{"formula": "Y4Ni2InSn4", "sg": "C2/m", "xc": "r2SCAN", "indium 5p occupation number per atom": 2.2, "band center ε_5p − E_F of occupied In states [eV]": -2.81, "tin 5s occupation number per atom": 1.3, "band center ε_5s − E_F of occupied Sn states [eV]": -7.90, "tin 5p occupation number per atom": 3.0, "band center ε_5p − E_F of occupied Sn states [eV]": -2.79}